Ga3RuY [Pm-3m] by r2SCAN meta-GGA → ratio of the second-greatest to the greatest of the three principal plasma energies 1, share of sunlight that a flat surface absorbs 47 %, transmittance of daylight through a film 10 nm thick 20 %, plasmonic quality −ε1/ε2 at 300 nm 0.03, reflectance at 300 nm 48 %, contrast of the reflectance between polarisations at 300 nm 0 points
GaHfRu2 [Fm-3m] by r2SCAN meta-GGA → ratio of the second-greatest to the greatest of the three principal plasma energies 1, share of sunlight that a flat surface absorbs 49 %, transmittance of daylight through a film 10 nm thick 21 %, plasmonic quality −ε1/ε2 at 633 nm 0.00, reflectance at 633 nm 47 %, contrast of the reflectance between polarisations at 633 nm 0 points
AlFeSc [Amm2] by r2SCAN meta-GGA → ratio of the second-greatest to the greatest of the three principal plasma energies 0.93, share of sunlight that a flat surface absorbs 40 %, transmittance of daylight through a film 10 nm thick 27 %, plasmonic quality −ε1/ε2 at 633 nm 0.22, reflectance at 633 nm 57 %, contrast of the reflectance between polarisations at 633 nm 2 points
delta′-Ti2N [I41/amd] by r2SCAN meta-GGA → ratio of the second-greatest to the greatest of the three principal plasma energies 1, share of sunlight that a flat surface absorbs 43 %, transmittance of daylight through a film 10 nm thick 23 %, plasmonic quality −ε1/ε2 at 633 nm 0.01, reflectance at 633 nm 54 %, contrast of the reflectance between polarisations at 633 nm 5 points